Simulation summary

AuSnIrS3 (space group Cmcm)
functional: DFT-r2SCAN
real part ε1 of the complex permittivity for 633 nm light: 14
imaginary part of the dielectric constant at a wavelength of 633 nm: 9.5

TaSeS (space group P3m1, trigonal)
functional: r2SCAN+rVV10
real part ε1 of the complex permittivity for 633 nm light: -1.7
imaginary part of the dielectric constant at a wavelength of 633 nm: 5.5

Rh3CuGa4 (space group I4/mmm, tetragonal)
functional: DFT-r2SCAN
real part ε1 of the complex permittivity for 633 nm light: -4.3
imaginary part of the dielectric constant at a wavelength of 633 nm: 16

EuAgSb (space group P63/mmc)
functional: r2SCAN+rVV10
real part ε1 of the complex permittivity for 633 nm light: 21
imaginary part of the dielectric constant at a wavelength of 633 nm: 11

SrC18 (space group P-62m)
functional: r2SCAN+rVV10
real part ε1 of the complex permittivity for 633 nm light: -0.90
imaginary part of the dielectric constant at a wavelength of 633 nm: 2.3

Ca2Zn16Al (space group R3m, rhombohedral)
functional: DFT-r2SCAN
real part ε1 of the complex permittivity for 633 nm light: -7.3
imaginary part of the dielectric constant at a wavelength of 633 nm: 36

Mn2CoGaC (space group P4/mmm)
functional: DFT-r2SCAN
real part ε1 of the complex permittivity for 633 nm light: 0.00
imaginary part of the dielectric constant at a wavelength of 633 nm: 12

Mg3PtAg (space group Cmcm, orthorhombic)
functional: DFT-r2SCAN
real part ε1 of the complex permittivity for 633 nm light: -12
imaginary part of the dielectric constant at a wavelength of 633 nm: 12

YPd2P2 (space group P4/nmm, tetragonal)
functional: DFT-r2SCAN
real part ε1 of the complex permittivity for 633 nm light: 0.99
imaginary part of the dielectric constant at a wavelength of 633 nm: 13

BiInSbO6 (space group P42nm, tetragonal)
functional: DFT-r2SCAN
real part ε1 of the complex permittivity for 633 nm light: 5.2
imaginary part of the dielectric constant at a wavelength of 633 nm: 0.69

Mg6InSn2 (space group Immm)
functional: DFT-r2SCAN
real part ε1 of the complex permittivity for 633 nm light: -18
imaginary part of the dielectric constant at a wavelength of 633 nm: 31

CrMnFeAl (space group R3m)
functional: DFT-r2SCAN
real part ε1 of the complex permittivity for 633 nm light: 6.3
imaginary part of the dielectric constant at a wavelength of 633 nm: 26